Simulation summary

- La$_8$Sb$_3$As$_2$S$_3$ (C2/m, #12): r²SCAN shortest La–X distance (X in the first shell) 3.047 Å, longest La bond length in the first coordination shell 3.193 Å